monoclinic ThLi2K2S4 (space group C2/m, #12)
functional: DFT-r2SCAN
E_hull: 20 meV/atom
E_coh: 4.32 eV per atom
crystal density: 3.43 g/cm^3
formation energy with SOC: -1.810 eV per atom

rhombohedral ordered In0.5Al0.5P0.25Sb0.75 (space group R3m, #160)
functional: DFT-PBEsol
remark: without LO-TO splitting
highest-frequency Γ mode without LO–TO splitting: 404 cm^-1

monoclinic AlIr2La2 (space group C2/c, #15), (11-1) surface
functional: RPBE
RPBE adsorption energy of N: -0.83 eV

ScZrCu6 (space group Pmm2)
functional: DFT-r2SCAN
average Bader charge of Sc: 1.57 e
average Bader charge of Zr: 1.56 e
average Bader charge of Cu: -0.52 e

orthorhombic Au3Sr2P (space group Pmm2, #25)
functional: DFT-r2SCAN
Au 5d orbital occupancy per atom: 9.8
centroid of the occupied Au 5d PDOS (EF = 0): -4.70 eV
P 3p orbital occupancy per atom: 4.4
centroid of the occupied P 3p PDOS (EF = 0): -3.11 eV

Cu2O (space group Pn-3m), N on O's site next to N on O's site
functional: DFT-HSE06
remark: another spin is within 0.1 eV
total spin moment for q = +1: 3 Bohr magnetons
total spin moment for q = 0: 2 Bohr magnetons

orthorhombic Zn3BeSe2Te2 (space group Pmm2, #25), at 3 GPa
functional: DFT-HSE06
calculated E_gap: 2.51 eV

rhombohedral Bi2SeS2 (space group R-3m, #166)
functional: r2SCAN with independent particles and HSE06's gap, at long wavelengths
static birefringence Δn (IPA): 0.305
zero-frequency IPA refractive index n(0): 3.40

Sc2GeTe4 (space group C2/m), (001) surface
functional: DFT-r2SCAN
surface energy: 0.25 J/m²

orthorhombic WNbSi (space group Pnma, #62)
functional: DFT-r2SCAN
mean imaginary part of the interband dielectric function from 800 to 2500 nm: 44

rhombohedral ScYSb2 (space group R-3m, #166)
functional: DFT-HSE06
calculated fundamental gap including spin–orbit effects: 0.00 eV

Fe7Pt (space group Im-3m)
functional: r2SCAN+DMFT at 600 K with a fixed double counting
magnetic-ion PDOS normalized to the total DOS at the poorer DMFT gap edge (0 when the gap is absent or determined by a wide band): 0.00 %
mean long-time local moment on iron in dynamical mean-field theory: 2.06 Bohr magnetons